Formula & Symmetry & Method & Result \\
\hline
In$_{5}$TlS$_{8}$ & Cm & r2SCAN meta-GGA & thallium 6s occupation number per atom 1.9; centre of gravity of the occupied Tl 6s states with respect to the top of the valence band -3.96 eV; thallium 6p occupation number per atom 0.8; indium 5s occupation number per atom 0.9; centre of gravity of the occupied In 5s states with respect to the top of the valence band -5.60 eV; indium 5p occupation number per atom 1.5 \\
Al$_{3}$MgY$_{6}$ & P2$_{1}$/m & r2SCAN meta-GGA & yttrium 4d occupation number per atom 2.2; normalized first moment of the occupied Y 4d projected density of states about E$_{F}$ -1.41 eV; aluminum 3p occupation number per atom 2.3; normalized first moment of the occupied Al 3p projected density of states about E$_{F}$ -1.84 eV \\
Sn$_{3}$Ga$_{4}$InBa$_{2}$ & P-4m2 & r2SCAN meta-GGA & barium 5p occupation number per atom 6.0; normalized first moment of the occupied Ba 5p projected density of states about E$_{F}$ -14.43 eV; indium 5s occupation number per atom 1.2; normalized first moment of the occupied In 5s projected density of states about E$_{F}$ -5.39 eV; indium 5p occupation number per atom 2.1; normalized first moment of the occupied In 5p projected density of states about E$_{F}$ -3.34 eV \\
MoScEu$_{2}$O$_{6}$ & P2$_{1}$/c & r²SCAN+U & molybdenum 4d occupation number per atom 3.7; normalized first moment of the occupied Mo 4d projected density of states about E$_{F}$ -4.54 eV; oxygen 2p occupation number per atom 4.9; normalized first moment of the occupied O 2p projected density of states about E$_{F}$ -4.25 eV \\
ZrPd5Si & P4/mmm & r2SCAN meta-GGA & zirconium 4d occupation number per atom 2.8; normalized first moment of the occupied Zr 4d projected density of states about E$_{F}$ -3.77 eV; palladium 4d occupation number per atom 9.3; normalized first moment of the occupied Pd 4d projected density of states about E$_{F}$ -4.03 eV; silicon 3p occupation number per atom 2.8; normalized first moment of the occupied Si 3p projected density of states about E$_{F}$ -4.68 eV \\
SbAsTeSe2 & R3m & r²SCAN+rVV10 & tellurium 5s occupation number per atom 1.9; centre of gravity of the occupied Te 5s states with respect to the top of the valence band -11.35 eV; tellurium 5p occupation number per atom 4.0; centre of gravity of the occupied Te 5p states with respect to the top of the valence band -3.01 eV; selenium 4p occupation number per atom 4.4; centre of gravity of the occupied Se 4p states with respect to the top of the valence band -3.10 eV \\
Zn$_{4}$Ba$_{3}$Si$_{2}$ & C2/m & r2SCAN meta-GGA & barium 5p occupation number per atom 6.0; normalized first moment of the occupied Ba 5p projected density of states about E$_{F}$ -13.80 eV; zinc 3d occupation number per atom 10; normalized first moment of the occupied Zn 3d projected density of states about E$_{F}$ -7.33 eV; silicon 3p occupation number per atom 4.2; normalized first moment of the occupied Si 3p projected density of states about E$_{F}$ -1.85 eV \\
NbVIrPt & Pmmm & r2SCAN meta-GGA & niobium 4d occupation number per atom 4.3; normalized first moment of the occupied Nb 4d projected density of states about E$_{F}$ -3.06 eV; vanadium 3d occupation number per atom 3.8; normalized first moment of the occupied V 3d projected density of states about E$_{F}$ -1.92 eV; iridium 5d occupation number per atom 7.9; normalized first moment of the occupied Ir 5d projected density of states about E$_{F}$ -3.39 eV \\